First-principles data

With SevenNet-l3i5+D3(BJ) (machine-learned potential), we obtain for CdGeTeO6 in P312 an elastic constant C44 of 36.42 GPa, a Poisson's ratio (Hill average) of 0.313, a longitudinal speed of sound in a polycrystal of 5.499 km/s, a transverse speed of sound in a polycrystal of 2.867 km/s and an elastic Debye temperature of 414.4 K. Calculations on TaSi₂(101̄0) (P6₄22) on W₅Si₃(110) (I4/mcm) with r2SCAN+rVV10 yield a work of separation of 4.28 J/m², a shortest distance across of 2.40 Å and a contact potential of -0.78 eV. Calculations on CoAg₃Cu₄ in #10 with SevenNet-0 (machine-learned potential) yield a bulk modulus of 111 GPa. With r2SCAN+rVV10, we obtain for HoCl2F in Immm an electron mass (along a) of 0.43 m_e, an electron mass (along c) of 0.79 m_e and an electron mass (along b) of 2.9 m_e. With r2SCAN with HSE06 band edges, we obtain for the O self-interstitial (Oᵢ) in Zr₃SiO₈ in #121 (at the allowed chemical potentials that minimize its formation energy) a formation energy with Fermi level at valence band top (charge +2) of 1.72 eV, a formation energy with Fermi level at valence band top (charge +1) of 2.17 eV, a formation energy with Fermi level at valence band top (charge 0) of 3.37 eV, a formation energy with Fermi level at valence band top (charge -1) of 6.45 eV and a formation energy with Fermi level at valence band top (charge -2) of 8.18 eV. Calculations on Nb₁₂Pd₃In in #47 with r2SCAN yield a reflectance (450 nm) of 65 %, a reflectance (550 nm) of 65 %, a reflectance (633 nm) of 65 % and a reflectance (650 nm) of 66 %. Calculations on Sc₃Zr₂N₄ in #166 with r2SCAN yield a unscreened plasma energy of free electrons of 3.51 eV, a least unscreened plasma energy over polarisations of 1.64 eV, a lowest plasmon of 14.00 eV, a plasmonic quality −ε1/ε2 at 633 nm of 0.71, a sunlight absorbed by an opaque piece of 41 % and a daylight through a 10 nm film of 45 %. With PET-OMat-S (machine-learned potential), we obtain for the (100) surface of Mo4Cr3 in I4/mmm (7.5 Å film) a surface energy of 3.02 J/m2. With r2SCANh, we obtain for AgHg4Br5 in Imm2 a calculated least direct gap of 2.15 eV, a calculated band gap with spin-orbit coupling of 1.38 eV, a density of 7.23 g/cm³ and an energy above competing phases of 63 meV/atom. With r2SCAN+U, we obtain for CuFeTeO₆ in #102 a mean Bader charge (Cu) of 1.50 e, a mean Bader charge (Fe) of 2.01 e, a mean Bader charge (Te) of 3.43 e and a mean Bader charge (O) of -1.16 e. With r2SCAN+rVV10 shifted to the HSE06 gap, we obtain for RbAgPtCl₆ in #149 a refractive index at 589 nm (across c) of 1.98 and a refractive index at 589 nm (along c) of 1.88. With r2SCAN+U, we obtain for K₂ZnNiF₆ in #225 a field gradient Vzz (K) of 0.00 ×10²¹ V/m², a field gradient Vzz (Zn) of 0.016 ×10²¹ V/m², a field gradient's asymmetry (Zn) of 0.00, a quadrupole coupling size (Zn) of 0.048 MHz, a highest NQR line (Zn) of 0.014 MHz and a field gradient Vzz (Ni) of 0.00 ×10²¹ V/m². With a model fitted to full electron-phonon transport (PBEsol, on bands fitted to HSE06's), we obtain for pyrite-type SnO₂ a best power factor with holes, as a mean over directions, by a model fitted to full matrix elements of 9.9 μW/(cm K²). Calculations on alluaudite-type NaCo₃(HPO₄)₂(PO₄) with r2SCAN+U yield a quadrupole coupling size (H) of 0.104 MHz and a highest NQR line (H) of 0.086 MHz. With r2SCAN+rVV10, we obtain for C₃₂H₃₆N₂O₄S₂ in #2 a nearest neighbours (C–H) of 1.08 Å, a nearest neighbours (C–O) of 1.21 Å, a nearest neighbours (C–N) of 1.31 Å, a nearest neighbours (C–C) of 1.38 Å and a nearest neighbours (C–S) of 1.73 Å. With HSE06, we obtain for the complex formed by the Si vacancy and Si-site Mg (V_Si–Mg_Si) in 4H-SiC (remark: Mg_Si–v_Si can rearrange into a lower defect; shallow levels aren't counted) a highest stable charge of 1 e. Calculations on Sc15PdGe32 in Cm with r2SCAN yield a density of 5.85 g/cm³, an energy above competing phases of 61 meV/atom, a cohesive energy of 4.45 eV/atom and a states at Fermi level of 0.38 per eV per atom. With r2SCAN+rVV10, we obtain for Sr₃Y₄Te₈ in #12 a calculated band gap with spin-orbit coupling of 0.00 eV. With r2SCAN+U, we obtain for Ca2ScCrO6 in P21/c a hole mass (along b) of 2.7 m_e, a hole mass (at 20° from the normal to the ab plane) of 2.8 m_e and a hole mass (at 20° from a) of 4.7 m_e. Calculations on the O vacancy (V_O) in rhombohedral BaBiO₃ (at the allowed chemical potentials that minimize its formation energy) with r2SCAN with HSE06 band edges (remark: further charges may be stable) yield a formation energy with Fermi level at valence band top (charge +2) of -0.62 eV, a formation energy with Fermi level at valence band top (charge 0) of 0.84 eV and a formation energy with Fermi level at valence band top (charge -2) of 2.63 eV. With r2SCAN, we obtain for Sc₆MnP₂ in #189 a colour CIELAB (L*) of 71, a colour CIELAB (a*) of 3, a colour CIELAB (b*) of 10 and a colour CIELAB (C*) of 10. With r2SCAN and r2SCAN+rVV10, we obtain for NaBaSbS3 in P21/c an electronic permittivity of 5.15, an ionic permittivity of 5.21, a refractive index of 2.27, a birefringence of 0.154, a reflectance below the gap of 0.151 and an electronic polarisability of 22.4 Å³ per formula unit. Calculations on RbC₃O₃ in #12 with r2SCAN yield an energy above hull of 264 meV/atom, a cohesive energy of 5.60 eV/atom and a density of 2.88 g/cm³. Calculations on Ta₂MnCoIr₂Zn₂ in #115 with r2SCAN yield a sizes of spin moments (with spin-orbit coupling, Mn) of 3.52 μB, a sizes of spin moments (with spin-orbit coupling, Co) of 1.68 μB and a net spin moment (with spin-orbit coupling) of 1.74 μB per formula unit.